Calculated properties

- Pb2RuTaO6 (P4/mmm): AM05 (remark: another spin order may be lower) net magnetic moment 0.73 μB per formula unit
- Sc5SbTe4 (R-3m): vdW-DF3-opt2 magnetic moment 0.00 μB/formula unit